{"formula": "AlPS2Te2", "sg": "P1", "xc": "DFT-PBEsol", "cell volume (6 atoms) [Å³]": 162.6}